Simulation summary

## ferroelectric orthorhombic HfO$_{2}$
DFT-PBE results
conventional cell volume (Z = 4): 134.0 Å³

## epsilon-TeI$_{4}$
vdW-DF3-opt2 results
conventional cell volume (Z = 16): 3277 Å³

## CoNb2O6 (space group Pbcn)
HSEsol results
conventional cell volume (Z = 4): 397.1 Å³
volume per atom: 11.03 Å³

## AuSn$_{2}$ (space group No. 61)
PET-OMAD-S (machine-learned potential) results
conventional cell volume (Z = 8): 573.3 Å³

## In (space group No. 139)
r2SCAN+D3 results
conventional cell volume: 51.28 Å³
number of atoms in the cell: 2

## InSbSeTe2 (space group Cm)
DFT-PBEsol results
conventional cell volume (Z = 4): 595.3 Å³

## Ga2Sn2O3 (space group P1)
r2SCAN+rVV10 results
conventional cell volume (Z = 11): 1173 Å³
volume per atom: 15.24 Å³

## Ra2Hf2Si3O12 (space group P213)
DFT-r2SCAN results
conventional cell volume (76 atoms): 1110 Å³

## ZnMn2Se4 (space group Fd-3m)
SevenNet-l3i5 (machine-learned potential) results
conventional cell volume: 1224 Å³
number of formula units Z: 8
volume per atom: 21.86 Å³

## CeSnO4 (space group I41/amd)
SevenNet-l3i5 (machine-learned potential) results
conventional cell volume: 371.3 Å³
number of formula units Z: 4

## YGaO$_{3}$ (space group No. 156)
MACE-MPA-0+D3(BJ) (machine-learned potential) results
conventional cell volume: 62.81 Å³
number of formula units Z: 1

## Fe$_{2}$TiO$_{4}$ (space group No. 74)
DFT (LDA) results
conventional cell volume: 276.1 Å³
number of formula units Z: 4

## zinc-blende TiC (space group F-43m)
DFT-PBEsol results
conventional cell volume: 102.9 Å³
number of atoms in the cell: 8

## ordered Ge$_{0.5}$Si$_{2.5}$N$_{4}$ (space group No. 82)
PET-OMat-S+D3(BJ) (machine-learned potential) results
conventional cell volume (28 atoms): 276.6 Å³

## ordered Zr$_{0.5}$Ti$_{0.5}$N (space group No. 123)
SevenNet-0 (machine-learned potential) results
conventional cell volume: 132.7 Å³
number of atoms in the cell: 12
volume per atom: 11.06 Å³

## Sr3CdS4 (space group Pm-3m)
rev-vdW-DF2 results
conventional cell volume (8 atoms): 208.9 Å³
volume per atom: 26.11 Å³